Simulation summary

1. Ag₃AuHg₂O₈ (space group P-1, No. 2): optB88-vdW (remark: doubtful: it includes the strain energy of another functional's geometry) mixing enthalpy with respect to I41/a Ag₂HgO₄ and I41/a Au₂HgO₄ -3.048 meV per atom